At the DFT-r2SCAN level, Ti2CN (space group P4/mmm, No. 123) shows a percent change of axes for 1 percent of volume (a) of 0.33 and a percent change of axes for 1 percent of volume (c) of 0.34.
At the DFT-r2SCAN level, BaPtSn3 (space group I4mm, No. 107) shows a percent change of axes for 1 percent of volume (a) of 0.35 and a percent change of axes for 1 percent of volume (c) of 0.31.
According to DFT-r2SCAN, palmierite-type Ba3V2O8 has a percent change of axes for 1 percent of volume (a) of 0.40 and a percent change of axes for 1 percent of volume (c) of 0.20.
At the DFT-r2SCAN level, NaCa2IO6 (space group P21/c, No. 14) shows a percent change of axes for 1 percent of volume (a) of 0.30, a percent change of axes for 1 percent of volume (b) of 0.28 and a percent change of axes for 1 percent of volume (c) of 0.40.
At the DFT-r2SCAN level, K3B6O10Br (space group R3m, No. 160) shows a percent change of axes for 1 percent of volume (a) of 0.18 and a percent change of axes for 1 percent of volume (c) of 0.64.
At the DFT-r2SCAN level, MnB4 (space group Pnnm, No. 58) shows a percent change of axes for 1 percent of volume (a) of 0.38, a percent change of axes for 1 percent of volume (b) of 0.22 and a percent change of axes for 1 percent of volume (c) of 0.39.
According to DFT-r2SCAN, Mn3Ni5 (space group Cmmm, No. 65) has a percent change of axes for 1 percent of volume (a) of 0.26, a percent change of axes for 1 percent of volume (b) of 0.37 and a percent change of axes for 1 percent of volume (c) of 0.37.
At the DFT-r2SCAN level, ErMoO4Cl (space group C2/m, No. 12) shows a percent change of axes for 1 percent of volume (a) of 0.22, a percent change of axes for 1 percent of volume (b) of 0.35 and a percent change of axes for 1 percent of volume (c) of 0.40.
At the DFT-r2SCAN level, BiGeSbO6 (space group P312, No. 149) shows a percent change of axes for 1 percent of volume (a) of 0.22 and a percent change of axes for 1 percent of volume (c) of 0.56.
At the DFT-r2SCAN level, Ag6GeO4(SO4) (space group I41/amd) shows a percent change of axes for 1 percent of volume (a) of 0.38 and a percent change of axes for 1 percent of volume (c) of 0.25.
At the DFT-r2SCAN level, La4N2S3 (space group Pnnm) shows a percent change of axes for 1 percent of volume (a) of 1.06, a percent change of axes for 1 percent of volume (b) of -0.07 and a percent change of axes for 1 percent of volume (c) of 0.01.
According to r²SCAN+U, Ba2FeReO6 (space group I4/mmm) (remark: In frozen waves, with the same functional and other k-points, the mode nearest to the one at 408 cm⁻¹ lies at 391, so that frequency is doubtful) has a percent change of axes for 1 percent of volume (a) of 0.40 and a percent change of axes for 1 percent of volume (c) of 0.20.
At the DFT-r2SCAN level, Cr2B (space group Fddd, No. 70) shows a percent change of axes for 1 percent of volume (a) of 0.37, a percent change of axes for 1 percent of volume (b) of 0.30 and a percent change of axes for 1 percent of volume (c) of 0.33.
According to DFT-r2SCAN, LaNiGa2 (space group Cmmm, No. 65) has a percent change of axes for 1 percent of volume (a) of 0.34, a percent change of axes for 1 percent of volume (b) of 0.27 and a percent change of axes for 1 percent of volume (c) of 0.39.
According to r²SCAN+U, orthorhombic CaVO3 (space group Pnma) has a percent change of axes for 1 percent of volume (a) of 0.28, a percent change of axes for 1 percent of volume (b) of 0.38 and a percent change of axes for 1 percent of volume (c) of 0.34.
At the DFT-r2SCAN level, Sm2SCl4 (space group C2/c, No. 15) shows a percent change of axes for 1 percent of volume (a) of 0.45, a percent change of axes for 1 percent of volume (b) of 0.38 and a percent change of axes for 1 percent of volume (c) of 0.17.
At the r²SCAN+rVV10 level, BeCdSn2As4 (space group I-42m, No. 121) shows a percent change of axes for 1 percent of volume (a) of 0.32 and a percent change of axes for 1 percent of volume (c) of 0.36.
According to DFT-r2SCAN, Sr5Ge3 (space group I4/mcm) has a percent change of axes for 1 percent of volume (a) of 0.30 and a percent change of axes for 1 percent of volume (c) of 0.39.
According to r²SCAN+U, CaNiP2O7 (space group P-1, No. 2) has a percent change of axes for 1 percent of volume (a) of 0.17, a percent change of axes for 1 percent of volume (b) of 0.19 and a percent change of axes for 1 percent of volume (c) of 0.68.
According to DFT-r2SCAN, La6WO12 (space group R-3, No. 148) has a percent change of axes for 1 percent of volume (a) of 0.33 and a percent change of axes for 1 percent of volume (c) of 0.35.
At the r²SCAN+rVV10 level, ZrSnS3 (space group Pnma) shows a percent change of axes for 1 percent of volume (a) of 0.43, a percent change of axes for 1 percent of volume (b) of 0.12 and a percent change of axes for 1 percent of volume (c) of 0.45.
At the DFT-r2SCAN level, Pb5Zr3Ti2O15 (space group Cmm2) shows a percent change of axes for 1 percent of volume (a) of 0.13, a percent change of axes for 1 percent of volume (b) of 0.13 and a percent change of axes for 1 percent of volume (c) of 0.74.